First-principles data

RhVO4 (Pnc2) / DFT (r2SCAN) / E above hull: 12 meV/atom / cohesive energy Ec: 5.42 eV/atom / density: 6.01 g/cc